DFT results

Formula & Symmetry & Functional & Result \\
\hline
tetragonal VGeAs & I4mm & PET-OMat-S (machine-learned potential) & unit cell volume 90.21 Å³; number of formula units Z 2 \\
AlGeSe3 & P-31m & r²SCAN+rVV10 & unit cell volume 235.1 Å³; number of atoms in the cell 10 \\